* NbVAl in Imma: PBEsol+DMFT electronic specific-heat coefficient γ 8.595 mJ/(mol K²)
* Pt4Ni6LiAu intermetallic in I4/mmm: PBEsol+DMFT electronic specific-heat coefficient γ 86.40 mJ/(mol K²)
* bismuth vanadium oxide (Bi6VO12) in R-3: DFT (r2SCAN) E_hull 103 meV per atom, energy of cohesion 4.19 eV per atom, total DOS at the Fermi energy 0.43 per eV per atom, unrenormalized Sommerfeld coefficient γ0 19.4 mJ/(mol K²), crystal density 8.90 g cm⁻³, energy of formation including the spin-orbit interaction -1.280 eV per atom
* barium neodymium scandium oxide (BaNd2Sc2O7) in P42/mnm: DFT (r2SCAN) 50 K vibrational entropy 19 J/(mol K), 100 K vibrational entropy 71 J/(mol K), 200 K vibrational entropy 180 J/(mol K), 298 K vibrational entropy 270 J/(mol K), 600 K vibrational entropy 457 J/(mol K), 1000 K vibrational entropy 605 J/(mol K)
* hafnium vanadium carbide (HfV2C2) in Immm: PBEsol+DMFT electronic specific-heat coefficient γ 4.285 mJ/(mol K²)
* Mg6AuZn2 in P-3m1: DFT (r2SCAN) E_hull 92 meV per atom, energy of cohesion 2.00 eV per atom, total DOS at the Fermi energy 0.28 per eV per atom, unrenormalized Sommerfeld coefficient γ0 6.03 mJ/(mol K²), crystal density 4.61 g cm⁻³, energy of formation including the spin-orbit interaction -0.158 eV per atom
* vanadium antimonide (VSb4) in C2/c: PBEsol+DMFT electronic specific-heat coefficient γ 18.415 mJ/(mol K²)
* AuNiO2 in C2/c: PBEsol+DMFT electronic specific-heat coefficient γ 6.952 mJ/(mol K²)
* Zr2ZnAl intermetallic in I4/mmm: DFT (r2SCAN) E_hull 68 meV per atom, energy of cohesion 4.49 eV per atom, total DOS at the Fermi energy 0.76 per eV per atom, unrenormalized Sommerfeld coefficient γ0 7.12 mJ/(mol K²), crystal density 6.07 g cm⁻³
* MnAu3 in I4/mmm: DFT (r2SCAN) E_hull 16 meV per atom, energy of cohesion 3.60 eV per atom, total DOS at the Fermi energy 0.35 per eV per atom, unrenormalized Sommerfeld coefficient γ0 3.28 mJ/(mol K²), crystal density 15.77 g cm⁻³, energy of formation including the spin-orbit interaction -0.232 eV per atom
* B1 sodium fluoride (NaF): PBEsol, harmonic, at constant volume isochoric heat capacity at T = 298 K from harmonic lattice dynamics (DFT-PBEsol) 45.2 J/(mol K); vs measured: heat capacity 46.85 J/(mol K) (298 K)
* RuCo2NiAl2 intermetallic in P3m1, at 5 GPa: PBEsol+DMFT electronic specific-heat coefficient γ 31.980 mJ/(mol K²)
* Ca8Bi5S in I-4: r2SCAN+rVV10 E_hull 45 meV per atom, energy of cohesion 3.60 eV per atom, total DOS at the Fermi energy 0.45 per eV per atom, unrenormalized Sommerfeld coefficient γ0 14.7 mJ/(mol K²), crystal density 5.48 g cm⁻³, energy of formation including the spin-orbit interaction -1.202 eV per atom
* NbNi2Al8 intermetallic in Immm: PBEsol+DMFT electronic specific-heat coefficient γ 10.59 mJ/(mol K²)
* As–Sb–Te–Se glass (28 at.% As, 8 at.% Sb, 40 at.% Te and 24 at.% Se): r2SCAN+rVV10 (remark: a learned potential made the glass) phonon contribution to the entropy at 300 K 5.56 k_B per atom, zero-point energy 21.3 meV per atom
* Ag7Au5 intermetallic in C2/m: DFT (r2SCAN) E_hull 35 meV per atom, energy of cohesion 3.14 eV per atom, total DOS at the Fermi energy 0.26 per eV per atom, unrenormalized Sommerfeld coefficient γ0 7.3 mJ/(mol K²), crystal density 13.73 g cm⁻³, energy of formation including the spin-orbit interaction -0.034 eV per atom
* Mn5P in Cmmm: DFT (r2SCAN) E_hull 128 meV per atom, energy of cohesion 3.40 eV per atom, total DOS at the Fermi energy 0.65 per eV per atom, unrenormalized Sommerfeld coefficient γ0 9.12 mJ/(mol K²), crystal density 6.35 g cm⁻³
* Hf6NiGa2 intermetallic in P-62m: PBEsol+DMFT electronic specific-heat coefficient γ 23.166 mJ/(mol K²)
* VPt7 intermetallic in Fm-3m: PBEsol+DMFT electronic specific-heat coefficient γ 48.320 mJ/(mol K²)
* cobalt gallium germanide (Co2GaGe) in Fm-3m, +2.25% [111] uniaxial strain: PBEsol+DMFT electronic specific-heat coefficient γ 26.768 mJ/(mol K²)
* ScIrPtSn intermetallic in F-43m: DFT (r2SCAN) E_hull 149 meV per atom, energy of cohesion 5.77 eV per atom, total DOS at the Fermi energy 0.58 per eV per atom, unrenormalized Sommerfeld coefficient γ0 5.44 mJ/(mol K²), crystal density 13.3 g cm⁻³, energy of formation including the spin-orbit interaction -0.716 eV per atom
* Sr2Pt7 in R-3m: DFT (r2SCAN) E_hull 0.0 meV per atom, energy of cohesion 5.54 eV per atom, total DOS at the Fermi energy 0.45 per eV per atom, unrenormalized Sommerfeld coefficient γ0 9.63 mJ/(mol K²), crystal density 14.9 g cm⁻³, energy of formation including the spin-orbit interaction -0.692 eV per atom
* Ti4Co16CuNi3 intermetallic in P-43m: PBEsol+DMFT electronic specific-heat coefficient γ 280.8 mJ/(mol K²)
* Ru2PtNiAl4 intermetallic in P4mm: PBEsol+DMFT electronic specific-heat coefficient γ 7.216 mJ/(mol K²)
* NaNi4P3 in P4/mmm: PBEsol+DMFT at 600 K with a fixed double counting proportion of states on the magnetic ions at the poorer edge of the DMFT band gap, defined as 0 if the gap is absent or set by a broad band 0.00 %, electronic heat capacity coefficient by DMFT 13.28 mJ/(mol K²)
* LaPdSn in P-62m, +4.5% uniaxial strain along [11-20], other dimensions held: PBEsol+DMFT electronic specific-heat coefficient γ 2.304 mJ/(mol K²)
* Au7Ga2 in which bismuth replaces 3 of 6 gallium atoms: DFT (r2SCAN) (remark: it fails the test of stability) relative formation volume -1.76 %, heat of formation (ΔH_form) 0.0150 eV/atom, energy above the convex hull of competing phases 0.063 eV/atom
* TiNbAlN in P-6m2: DFT (r2SCAN) E_hull 105 meV per atom, energy of cohesion 5.94 eV per atom, total DOS at the Fermi energy 0.42 per eV per atom, unrenormalized Sommerfeld coefficient γ0 3.96 mJ/(mol K²), crystal density 5.56 g cm⁻³
* CdSe in P42/mnm: DFT (PBEsol) lowest optical-branch frequency at the BZ center (negative for an imaginary mode) 12.44 cm^-1, directionally averaged linear coefficient of thermal expansion (CTE) at 300 K 2.296 ppm/°C, macroscopic Grüneisen parameter at 300 K 0.238, heat capacity Cp at 300 K 48.20 J/(mol K), entropy at 298.15 K 87.78 J/(mol K); vs measured: CdSe (P63mc): linear thermal expansion coefficient 3.8 10⁻⁶/K (300 K), heat capacity 48.46 J/(mol K); CdSe (hexagonal, P63mc): standard entropy 83.3 J/(mol K) (298 K)
* Cl1 Ni1 O3 Sr2 in P4/nmm: r2SCAN+U E_hull 17 meV per atom, total DOS at the Fermi energy 0.19 per eV per atom, unrenormalized Sommerfeld coefficient γ0 3.08 mJ/(mol K²), crystal density 4.89 g cm⁻³
* TaNiP in P63/mmc: PBEsol+DMFT electronic specific-heat coefficient γ 2.490 mJ/(mol K²)
* ReFeP in Pnma, (010) surface, 7.5 Å film: PBEsol+DMFT electronic specific-heat coefficient γ 18.519 mJ/(mol K²)